First-principles data

[r2SCAN meta-GGA] ordered Hf₀.₅Zr₁.₅Pd (P4mm): volume of the conventional unit cell (6 atoms) = 119.0 Å³, volume per atom = 19.83 Å³
[mBEEF] SrCaTe2 (P4/mmm): volume of the conventional unit cell (4 atoms) = 143.7 Å³
[DFT-LDA] CuPbO₂ (P4/nmm): volume of the conventional unit cell (8 atoms) = 116.1 Å³, volume per atom = 14.51 Å³
[GGA-PBE] Al₃N₂As (P3m1): unit cell volume (6 atoms) = 84.48 Å³
[r2SCAN+U] LiCrCl2F (Pmmm): conventional cell volume (Z = 2) = 170.1 Å³
[GGA-PBEsol] ordered GaP₀.₁₂₅As₀.₈₇₅ (R3m): unit cell volume (hexagonal axes, 48 atoms) = 1072 Å³
[rev-vdW-DF2] InBi (indium monobismuthide) (P4/nmm): cell volume = 126.1 Å³, number of atoms in the cell = 4
[GFN1-xTB (tight binding)] In₂PAs (P3m1): volume of the conventional unit cell = 109.0 Å³, number of formula units Z = 1